DFT results

With r2SCAN + SOC, we obtain for electrons in BaIn(BF4)F2 (space group P1) a maximum PF/τ at 600 K with a Seebeck coefficient of at least 100 μV/K in magnitude of 11 ×10¹⁰ W/(m K² s). With HSE06 + SOC, we obtain for n-type conduction in β-tin selenide a maximum power factor divided by relaxation time at 300 K of 13 ×10¹⁰ W/(m K² s), a maximum power factor divided by relaxation time at 600 K of 47 ×10¹⁰ W/(m K² s) and a maximum power factor divided by relaxation time at 900 K of 92 ×10¹⁰ W/(m K² s).